First-principles data

formula; symmetry; system; method; remark; result
RaBaCe2As4; Imma; temperature: 300; Boltzmann equation in r²SCAN+rVV10; -; "average κ_L at room temperature (BTE, r2SCAN) 4.05 W m⁻¹ K⁻¹; r2SCAN BTE phonon thermal conductivity κ_ph in the direction of poorest heat conduction at room temperature 3.89 W m⁻¹ K⁻¹; max/min LTC anisotropy at room temperature (DFT-r2SCAN + BTE) 1.08; r2SCAN Boltzmann-equation mean phonon linewidth relative to frequency at room temperature 0.90 %; off-diagonal fraction κ_OD/κ_L at room temperature (BTE, r2SCAN) 3.64 %"
CuCdMnPtO6; Pmmm; temperature: 300; Boltzmann equation in r²SCAN+rVV10; without scattering by electrons or spins; "average κ_L at room temperature (BTE, r2SCAN) 14.97 W m⁻¹ K⁻¹; lowest directional κ_L at room temperature (r2SCAN+vdW) 10.19 W m⁻¹ K⁻¹; κ_lat anisotropy (most conductive over least conductive direction) at room temperature in r2SCAN with a dispersion correction 2.1"
Be2SiON2; I-4m2; temperature: 300, grain: 20; Boltzmann equation in r²SCAN; -; "average κ_L at room temperature (BTE, r2SCAN) 210.83 W m⁻¹ K⁻¹; r2SCAN BTE phonon thermal conductivity κ_ph in the direction of poorest heat conduction at room temperature 107.96 W m⁻¹ K⁻¹; max/min LTC anisotropy at room temperature (DFT-r2SCAN + BTE) 2.43; r2SCAN Boltzmann-equation mean phonon linewidth relative to frequency at room temperature 0.17 %; off-diagonal fraction κ_OD/κ_L at room temperature (BTE, r2SCAN) 0.07 %; direction-averaged κ_L (r2SCAN, 300 K, 20 nm grains) 36.4 W m⁻¹ K⁻¹"
Ag2MgGeO4; Pc; temperature: 300; Boltzmann equation in r²SCAN; -; "average κ_L at room temperature (BTE, r2SCAN) 0.75 W m⁻¹ K⁻¹; r2SCAN BTE phonon thermal conductivity κ_ph in the direction of poorest heat conduction at room temperature 0.67 W m⁻¹ K⁻¹; max/min LTC anisotropy at room temperature (DFT-r2SCAN + BTE) 1.20; r2SCAN Boltzmann-equation mean phonon linewidth relative to frequency at room temperature 7.76 %; off-diagonal fraction κ_OD/κ_L at room temperature (BTE, r2SCAN) 49.85 %"